DFT results

PET-OMat-S (machine-learned potential) gives trirutile zinc tantalate a unit cell volume (Z = 2) of 213.6 Å³.
r2SCAN meta-GGA predicts that Ba2Ga3H3Si in P3m1 has a unit cell volume of 171.3 Å³, a number of formula units Z of 1 and a volume per atom of 19.03 Å³.
PET-MAD-S 1.6+D3(BJ) (machine-learned potential) predicts that N2ScY in P-1 has a unit cell volume (Z = 4) of 206.6 Å³.
r²SCAN+rVV10 predicts that Ba2ThUS6 in P21/c has a unit cell volume (20 atoms) of 577.0 Å³.
r2SCAN meta-GGA predicts that Sr2ZnBiAs in Cmc21 has a unit cell volume (20 atoms) of 622.1 Å³.
PET-OMat-S (machine-learned potential) predicts that CoNi4Ru2Si4 in P3m1 has a unit cell volume of 134.3 Å³ and a number of formula units Z of 1.
HSEsol gives AgAlTe2 in I-42d a unit cell volume of 477.0 Å³, a number of atoms in the cell of 16 and a volume per atom of 29.81 Å³.
DFT (PBEsol) predicts that AlIn2P3 in C2/m has a unit cell volume of 228.9 Å³, a number of formula units Z of 2 and a volume per atom of 19.07 Å³.
PET-OMAD-S (machine-learned potential) predicts that alpha-Ta2C in P-3m1 has a unit cell volume of 40.76 Å³ and a number of formula units Z of 1.
rev-vdW-DF2 gives W4SSe7 in P3m1 a unit cell volume of 243.1 Å³ and a number of atoms in the cell of 12.
r2SCAN meta-GGA gives olivine-type Ca2S4Sn a unit cell volume (28 atoms) of 751.5 Å³.
MACE-MPA-0 (machine-learned potential) predicts that Ni3Ru2Zn in P4/mmm has a unit cell volume of 147.4 Å³, a number of atoms in the cell of 12 and a volume per atom of 12.28 Å³.
PET-MAD-S 1.6 (machine-learned potential) predicts that ZrGa3 in I4/mmm has a unit cell volume of 137.2 Å³ and a number of atoms in the cell of 8.
r2SCAN meta-GGA gives LiSiC2 in I41/amd a unit cell volume (Z = 16) of 1032 Å³ and a volume per atom of 16.13 Å³.
HSE06 hybrid DFT gives AlCrNiTi in F-43m a unit cell volume of 224.4 Å³, a number of atoms in the cell of 16 and a volume per atom of 14.02 Å³.
DFT (PBE) predicts that GaPt3Pu2 in R-3m has a unit cell volume (hexagonal axes, Z = 3) of 342.9 Å³.